Computed values

With r2SCAN+U, we obtain for orthorhombic Mn<sub>2</sub>SiO<sub>5</sub> (Pnnm, orthorhombic) a formation energy of -2.41 eV per atom.